Computed values

Zn2Cd2SeS2Te in Cm
functional: SOGGA
electron effective mass: 0.09 m₀

W4Mo5 in I4/mmm
functional: r2SCAN
bulk resistivity times mean free path along the axis where the product is largest: 8.15 ×10⁻¹⁶ Ω m²